DFT results

formula  symmetry  system  theory  result
BaPr2PdO5  P4/mbm  at 600 K  DFT-r2SCAN  median free path (heat carriers) 2.2 nm; median speed (heat carriers) 2.3 km/s; median lifetime (heat carriers) 1.5 ps
CsLiNaS$_{4}$Ta  I-4, No. 82  at 2 GPa  DFT-r2SCAN  lattice constant a 6.928 Å; lattice constant c 8.664 Å; density 3.770 g/cm³; mean distance to the nearest neighbour 2.502 Å; shortest distance from S to its first shell of neighbours 2.271 Å; longest distance from S to its first shell of neighbours 2.504 Å